{"formula": "WMoO4", "sg": "Cmmm", "case": "-1.5% uniaxial strain along [001]", "xc": "r2SCAN meta-GGA", "density of states within about 0.2 eV of the Fermi level [states/eV per atom]": 0.270, "Drude plasma energy (mean over directions) [eV]": 4.042, "resistivity times mean free path, ρλ (mean over directions) [10⁻¹⁶ Ω m²]": 16.85, "energy relative to the unstrained cell [meV/atom]": 3.192, "uniaxial stress, positive in tension [GPa]": -6.632}
{"formula": "tetragonal RuTi4Al5", "sg": "P4/mmm", "xc": "r2SCAN meta-GGA", "density of states within about 0.2 eV of the Fermi level [states/eV per atom]": 0.756, "shear modulus (Hill average) [GPa]": 77.91, "Young's modulus (Hill average) [GPa]": 194.6, "elastic constant C11 [GPa]": 227.8, "elastic constant C12 [GPa]": 68.09, "elastic constant C13 [GPa]": 103.8}